Calculations on Ag1 Ga2 Pd2 Y1 in P-3m1, trigonal with PET-OMat-S (machine-learned potential) (remark: without LO-TO splitting) yield a top optical phonon of 192 cm-1.

With r²SCAN, we obtain for Cr1 Rh2 in Cmcm, orthorhombic a mean Bader charge (Cr) of 0.90 e and a mean Bader charge (Rh) of -0.45 e.